Simulation summary

crystal; symmetry; functional; result
Mo6SrLi2Se6S2; P1; r2SCAN+rVV10; net magnetic moment 0.00 μB/formula unit
TiTe3 (titanium tritelluride); P2_1/m; r2SCAN+rVV10; M_tot 0.00 μB per formula unit
CuGdBaTe2Se; Cmcm; r2SCAN+rVV10; total magnetic moment 0.00 μB per formula unit
PtCo5; Cmmm; PBEsol+SOC; M_tot per f.u. 8.53 μ_B